DFT (PBEsol) predicts that monoclinic Pt10CoNi (space group P2/m, no. 10) (remark: not the ground state) has a cell volume (12 atoms) of 175.4 Å³.
r2SCAN meta-GGA gives monoclinic Sc5Ga3 (space group C2/m, no. 12) a conventional cell volume (Z = 4) of 668.2 Å³ and a volume per atom of 20.88 Å³.
MS0 gives rhombohedral CsRbBr2I4 (space group R-3m, no. 166) a cell volume (hexagonal axes) of 1107 Å³ and a number of formula units Z of 3.
r2SCAN meta-GGA gives monoclinic Nb2RhPt6 (space group C2/m, no. 12) a conventional cell volume (Z = 2) of 278.8 Å³.
DFT (PBE) gives tetragonal Sr2TiSnO6 (space group P4/mmm, no. 123) a cell volume V (10 atoms) of 130.7 Å³.
PET-OMat-S (machine-learned potential) predicts that orthorhombic RuCo (space group Pmma, no. 51) has a conventional cell volume of 48.47 Å³, a number of atoms in the cell of 4 and a volume per atom of 12.12 Å³.
r2SCAN meta-GGA predicts that monoclinic Ca2Bi2O2S3 (space group C2/m, no. 12) has a unit cell volume of 392.8 Å³ and a number of formula units Z of 2.
r2SCAN meta-GGA gives orthorhombic VNbO4 (space group Cmmm, no. 65) a volume of the unit cell of 132.4 Å³, a number of formula units Z of 2 and a volume per atom of 11.03 Å³.
r2SCAN meta-GGA predicts that orthorhombic Lu4O4Se3 (space group Amm2, no. 38) has a cell volume V (Z = 2) of 374.0 Å³ and a volume per atom of 17.00 Å³.
r2SCAN meta-GGA gives trigonal Mo2NiCuP4 (space group P-3m1, no. 164) a volume of the unit cell (Z = 1) of 111.2 Å³.
MACE-MPA-0 (machine-learned potential) predicts that hexagonal lutecium (Lu) (space group P63/mmc, no. 194) has a cell volume of 58.11 Å³ and a number of atoms in the cell of 2.
r2SCAN meta-GGA gives tetragonal Ti2WNi (space group P4/mmm, no. 123) a volume of the unit cell (4 atoms) of 58.78 Å³.
optB88-vdW gives rhombohedral SnGe2Sb2Se6 (space group R3m, no. 160) a conventional cell volume (hexagonal axes, Z = 3) of 911.7 Å³.
r2SCAN+rVV10 gives B8O (space group Cm) a unit-cell volume of 396.4 Å³ and a number of atoms in the cell of 54.
HSE06 hybrid DFT predicts that Ba2Nb2Se2OF2 (space group I4/mmm) has a volume of the conventional unit cell of 350.5 Å³ and a number of atoms in the cell of 18.
rVV10 predicts that 4H-stannic sulfide (space group P63mc, no. 186) has a volume of the unit cell (Z = 2) of 142.0 Å³.